Calculated properties

| formula | symmetry | theory | result |
|---|---|---|---|
| C12H14Br2I4N2Pb | P21/c | r2SCAN+rVV10 | effective mass of electrons along the crystallographic b axis 0.34 m_e; electron mass parallel to the c-axis 0.35 m_e |
| Mg2SnI6 | C2/m | r2SCAN+rVV10 | electron effective mass perpendicular to the bc plane 0.52 m_e; effective mass of electrons along the crystallographic b axis 0.73 m_e; electron mass parallel to the c-axis 2.0 m_e |
| C12H10N2O4SZn | C2/c | r2SCAN+rVV10 | effective electron mass at 18° to the [10−1] direction 3.5 m_e; electron eff. mass (34° off the (100) normal) 16 m_e |
| Ag2CdSiTeS3 | Cm | r2SCAN | electron effective mass at 20° from the a axis 0.19 m_e; effective mass of electrons along the crystallographic b axis 0.20 m_e; electron effective mass at 20° from the normal to the ab plane 0.22 m_e |
| vysotskite (PdS) | P42/m | r2SCAN | effective mass of electrons in the (001) plane 0.46 m_e; electron mass parallel to the c-axis 0.38 m_e |
| BiGaO3 | P21/c | r2SCAN | effective electron mass in the a direction 0.94 m_e; effective mass of electrons along the crystallographic b axis 1.8 m_e; effective mass of electrons along the ab-plane normal 2.4 m_e |
| Tl2LaYS4 | P2/m | r2SCAN+rVV10 | effective electron mass at 4° to the [101] direction 0.81 m_e; effective mass of electrons along the crystallographic b axis 1.4 m_e; effective electron mass at 9° to the [10−1] direction 1.6 m_e |
| LaSiTe3 | P21/c | r2SCAN+rVV10 | electron eff. mass (4° off the (100) normal) 0.60 m_e; effective mass of electrons along the crystallographic b axis 1.5 m_e; electron mass 4° off the c-axis 2.4 m_e |
| RbHoCdBr6 | P-31c | r2SCAN+rVV10 | effective mass of electrons in the (001) plane 0.62 m_e; electron mass parallel to the c-axis 4.2 m_e |
| CuFeBr4 | C2221 | r2SCAN+U+rVV10 | effective electron mass in the a direction 4.4 m_e; effective mass of electrons along the crystallographic b axis 6.6 m_e; electron mass parallel to the c-axis 37 m_e |
| Pb2ZnTeO6 | C2/m | r2SCAN | effective mass of electrons along the crystallographic b axis 0.46 m_e; electron eff. mass (4° off the (100) normal) 0.53 m_e; electron mass 4° off the c-axis 0.65 m_e |
| CsBa2BiO5 | Immm | r2SCAN | effective electron mass in the a direction 0.62 m_e; electron mass parallel to the c-axis 0.68 m_e; effective mass of electrons along the crystallographic b axis 1.9 m_e |
| NpHBr6 | C2/m | r2SCAN+rVV10 | effective mass of electrons along the crystallographic b axis 13 m_e; electron effective mass at 13° from the normal to the ab plane 23 m_e |
| Cu2NpCl6 | P21/c | r2SCAN+rVV10 | electron effective mass at 4° from the a axis 9.7 m_e; electron effective mass at 4° from the normal to the ab plane 50 m_e |
| LaInTeO6 | P312 | r2SCAN | effective mass of electrons in the (001) plane 0.52 m_e; electron mass parallel to the c-axis 0.59 m_e |
| Cs3RbAu2P2 | Pm | r2SCAN+rVV10 | effective mass of electrons along the crystallographic b axis 0.33 m_e; electron eff. mass (19° off the (100) normal) 0.37 m_e; electron mass 19° off the c-axis 0.53 m_e |
| RbHoS2 | R-3m | r2SCAN+rVV10 | effective mass of electrons in the (001) plane 0.48 m_e; electron mass parallel to the c-axis 0.66 m_e |
| CaZn2F6 | C2/m | r2SCAN | electron effective mass at 9° from the a axis 0.54 m_e; effective mass of electrons along the crystallographic b axis 0.56 m_e; electron effective mass at 9° from the normal to the ab plane 0.60 m_e |
| C8H6F3N5O2 | P-1 | r2SCAN+rVV10 | effective electron mass in the a direction 2.1 m_e |
| LaBiO2Cl2 | P4mm | r2SCAN | effective mass of electrons in the (001) plane 0.34 m_e; electron mass parallel to the c-axis 0.39 m_e |
| Li10Zn3Ge4O16 | P1 | r2SCAN | electron effective mass at 16° from the a axis 0.45 m_e; effective mass of electrons in the plane perpendicular to that direction 0.49 m_e |
| KCmTe2 | R-3m | r2SCAN+rVV10 | effective mass of electrons in the (001) plane 0.49 m_e; electron mass parallel to the c-axis 0.96 m_e |
| C20H28N6O6 | P-1 | r2SCAN+rVV10 | me* at 8° from b 1.1 m_e; electron effective mass at 8° from the a axis 2.9 m_e |
| La4VOSe6 | P63mc | r2SCAN | effective mass of electrons in the (001) plane 6.9 m_e; electron mass parallel to the c-axis 2.7 m_e |